Hf6CoSe2 (space group P-62m) by OFR2 => E$_{f}$ -0.7 eV/atom
HfTe2 (space group P63mc) by r2SCAN+rVV10 => electric field gradient V$_{zz}$ at Hf -10.1 ×10²¹ V/m², Hf-site field-gradient asymmetry parameter 0.00, Hf NQCC (absolute value) 821 MHz, highest-frequency Hf NQR line 176 MHz